At the r2SCAN+rVV10 level, trigonal Li2VF6 (P-31m, No. 162) (remark: the magnetic order is undecided) shows a magnetic moment of 1.00 μB/formula unit.
According to r2SCAN meta-GGA, rhombohedral aluminium trichloride (AlCl3) (R-3c, No. 167) has a magnetic moment of 0.00 μB/formula unit.
At the r2SCAN meta-GGA level, cubic potassium hafnium fluoride (K2HfF6) (Fm-3m, No. 225) shows a magnetic moment of 0.00 μB/formula unit.
At the r2SCAN+U level, perovskite lutetium chromite shows a magnetic moment of 0.00 μB/formula unit.
According to PBE+U, monoclinic SrFe3V4O12 (C2/m, No. 12) (remark: another spin order may be lower) has a magnetic moment of 4.0 μB/formula unit.
At the r2SCAN+rVV10 level, rhombohedral Nb2Se5 (R-3m, No. 166) (remark: the magnetic order is undecided) shows a magnetic moment of 0.45 μB/formula unit.
At the r2SCANh level, tetragonal BiGa2S4 (P4/nnc, No. 126) shows a magnetic moment of 0.00 μB/formula unit.
According to rev-vdW-DF2, hexagonal tungsten silicide (WSi2) (P6_3/mmc, No. 194) has a magnetic moment of 0.00 μB/formula unit.
At the r2SCAN meta-GGA level, full-Heusler Li2TlBi shows a magnetic moment of 0.00 μB/formula unit.
According to r2SCAN+rVV10, trigonal Ge2TeO6 (P-31m, No. 162) has a magnetic moment of 0.00 μB/formula unit.
According to DFT (PBE), CsCu2VS4 (Ama2) has a magnetic moment of 0.00 μB/formula unit.
According to r2SCAN meta-GGA, tetragonal CdZnS2 (P-4m2, No. 115) has a magnetic moment of 0.00 μB/formula unit.